Computed values

BaAgSnTe3 in P21/m | r²SCAN+rVV10 | cell volume V (Z = 2): 392.9 Å³ | volume per atom: 32.74 Å³
Y2HfNbO7 in #8 | MACE-MPA-0 (machine-learned potential) | cell volume V: 607.3 Å³ | number of atoms in the cell: 44
LaAlF6 in #166 | r2SCAN | cell volume V (hexagonal axes, Z = 3): 276.5 Å³
Dy3Fe6Sn2 in #229 | PBE | cell volume V (44 atoms): 785.0 Å³
SrSb2 in #11 | r²SCAN+rVV10 | cell volume V: 191.0 Å³ | number of atoms in the cell: 6
BaAl2Sb2O7 in R32 | HSE06 | cell volume V (hexagonal axes, Z = 3): 623.5 Å³
Ru2Fe4CoNi5 in #107 | PET-OMat-S (machine-learned potential) | cell volume V: 280.1 Å³ | number of formula units Z: 2 | volume per atom: 11.67 Å³
rhombohedral perovskite cesium germanium tribromide | r²SCAN+rVV10 | cell volume V (hexagonal axes): 522.6 Å³ | number of atoms in the cell: 15
Ir4NiCu in #156 | SCAN | cell volume V: 77.18 Å³ | number of formula units Z: 1
Hf4Ti2Si3Ge in #38 | optB88-vdW | cell volume V: 350.8 Å³ | number of atoms in the cell: 20
Zr3Rh in #223 | TM | cell volume V: 157.4 Å³ | number of formula units Z: 2
La6PbSn in #123 | r2SCAN | cell volume V (Z = 1): 259.8 Å³ | volume per atom: 32.47 Å³
Li4TaNb3O12 in R3 | PBEsol | cell volume V (hexagonal axes): 630.4 Å³ | number of atoms in the cell: 60
LiIrS2 in #166 | vdW-DF3-opt1 | cell volume V (hexagonal axes): 190.0 Å³ | number of formula units Z: 3
TiTa2Mo3 in #35 | HSE12s | cell volume V (Z = 2): 196.9 Å³
InGaTe2 in P-6m2 | SevenNet-l3i5+D3(BJ) (machine-learned potential) | cell volume V: 259.9 Å³ | number of formula units Z: 2
Y3PdIn2Al3 in #189 | SevenNet-l3i5 (machine-learned potential) | cell volume V (Z = 1): 198.7 Å³
BaAu3Ga in I4mm | r²SCAN+SOC | cell volume V: 232.9 Å³ | number of formula units Z: 2
Tl2Cu2HfO4 in C2/m | r²SCAN+rVV10 | cell volume V: 281.9 Å³ | number of atoms in the cell: 18
V4W in #87 | HSE06 | cell volume V (Z = 2): 136.0 Å³
TiSi (titanium monosilicide) in #65 | r2SCAN | cell volume V (Z = 2): 57.61 Å³
BaNiF4 in Cmc21 | r²SCAN+U | cell volume V: 350.2 Å³ | number of atoms in the cell: 24
NbSiBr7Cl in C2/m | r²SCAN+rVV10 | cell volume V: 1360 Å³ | number of atoms in the cell: 40
Pt7Si4 in Imm2 | PBEsol | cell volume V: 319.5 Å³ | number of atoms in the cell: 22
Ba2Sn in #225 | r2SCAN | cell volume V (Z = 4): 598.1 Å³
Cd2STe in #160 | PBE | cell volume V (hexagonal axes): 377.2 Å³ | number of formula units Z: 3
AgGaTeSe in I212121 | PET-MAD-S 1.6 (machine-learned potential) | cell volume V: 441.9 Å³ | number of atoms in the cell: 16 | volume per atom: 27.62 Å³
Sr2MoOS3 in #62 | r2SCAN | cell volume V: 652.1 Å³ | number of atoms in the cell: 28
Sc2AlC in P63/mmc | r²SCAN+rVV10 | cell volume V (8 atoms): 140.6 Å³ | volume per atom: 17.58 Å³
SrPdTl in #189 | PBEsol | cell volume V: 221.4 Å³ | number of atoms in the cell: 9
GdCuHg16Be2Se20 in #81 | r²SCAN+rVV10 | cell volume V (Z = 1): 1091 Å³
Ba2MnTaO6 in #139 | HSE06 | cell volume V (Z = 2): 267.6 Å³ | volume per atom: 13.38 Å³